Computed values

Zn₆Cu₁₂PbGe₅S₂₄ (C2) by r²SCANh => net moment m per formula unit 0.00 μ_B
V₃B₄ (Immm) by DFT-r2SCAN => magnetic moment per formula unit 0.00 μB
FeNiIn₂F₇ (Imm2) by PBE+U (remark: another spin order may be lower) => net magnetic moment 3.00 μB per formula unit
HgRbF₃ (R3̄c) by DFT-r2SCAN => magnetic moment 0.00 μB per formula unit
Fe₅Li₆O₁₂ (C2) by r²SCAN+U => total spin moment 12.00 μB/formula unit
FeBiO₂S (Pmm2) by optB88-vdW (remark: another spin order may be lower) => magnetic moment per formula unit 3.44 μB
NiZnO2 (Cm) by revPBE (remark: not the ground state) => magnetic moment 0.00 μB/formula unit
GaMnCa₂F₉ (P2₁) by PBE+U (remark: another spin order may be lower) => total magnetic moment 5.00 μB/formula unit